Simulation summary

With vdW-DF-cx, we obtain for CaGeCl4 [C2] a cell volume (12 atoms) of 327.5 Å³.
With r²SCAN, we obtain for NbF5 [C2/m] a cell volume (48 atoms) of 684.5 Å³.
With GAM, we obtain for Ga2AlN3 [C222] a cell volume of 278.4 Å³, a number of atoms in the cell of 24 and a volume per atom of 11.60 Å³.
With r²SCAN, we obtain for Lu2O2(O2) [C2/m] a cell volume (12 atoms) of 145.2 Å³.
With HSE06, we obtain for K8Bi2Te [Immm] a cell volume (22 atoms) of 929.5 Å³.
With r²SCANh, we obtain for CsSrSiO3(OH) [P21] a cell volume of 260.6 Å³, a number of atoms in the cell of 16 and a volume per atom of 16.29 Å³.
Calculations on Sr3(AsO4)2 [R-3m] with r²SCAN+rVV10 yield a cell volume (hexagonal axes, 39 atoms) of 534.7 Å³ and a volume per atom of 13.71 Å³.
With HSE06, we obtain for Sr2Ag2ZrSe2S3 [C2/m] a cell volume of 475.4 Å³ and a number of atoms in the cell of 20.